{"formula": "monoclinic AlInF4", "sg": "#15", "xc": "hybrid DFT (HSE06)", "remark": "doubtful", "lowest optical phonon at the zone centre (negative if imaginary) [cm⁻¹]": -32.95}
{"formula": "monoclinic cesium tetraazidopalladate(II)", "sg": "#14", "case": "C incorporated on the N sublattice, 4e site (0.29, 0.63, 0.39), in equilibrium with the decomposition products of the host", "xc": "r2SCAN with HSE06 band edges", "remark": "further charges may be stable", "formation energy with Fermi level in mid gap [eV]": 1.49}